DFT results

DFT-r2SCAN predicts that Sc4Bi3Te [Cmmm, #65] has a unit cell volume of 428.7 Å³ and a number of formula units Z of 2.
PET-OMat-S (machine-learned potential) predicts that SnSi4Ge5 [R3m, #160] has a unit cell volume (hexagonal axes, 30 atoms) of 701.8 Å³.
PBEsol, at 300 K with vibrations, on the crystal relaxed again in that gives holmium orthovanadate [I4_1/amd, #141] a unit cell volume (24 atoms) of 313.2 Å³.
B3LYP gives Mg4CdHgS6 [P1, #1] a unit cell volume (12 atoms) of 292.0 Å³ and a volume per atom of 24.33 Å³.
DFT-r2SCAN predicts that CaPt3 [Pm-3m] has a unit cell volume (4 atoms) of 67.24 Å³.
DFT-r2SCAN predicts that body-centered cubic rubidium has a unit cell volume (2 atoms) of 189.8 Å³.
DFT-PBEsol predicts that Ga3AlN3P [R3m, #160] has a unit cell volume (hexagonal axes) of 315.5 Å³ and a number of formula units Z of 3.
DFT-PBEsol predicts that WGeO4 [Pnna, #52] has a unit cell volume of 313.6 Å³ and a number of atoms in the cell of 24.
r2SCAN+rVV10 gives ScNbOSe3 [C2/m, #12] a unit cell volume (Z = 8) of 869.3 Å³.
r2SCAN+SOC gives PdCd2Au [Fmmm, #69] a unit cell volume of 283.5 Å³ and a number of atoms in the cell of 16.
PET-OMat-S (machine-learned potential) gives Mn2Co2PdNi3 [Pmm2, #25] a unit cell volume (8 atoms) of 95.26 Å³.
r2SCAN+rVV10 gives K3Ac2Te4I [R-3m, #166] a unit cell volume (hexagonal axes, Z = 6) of 2995 Å³.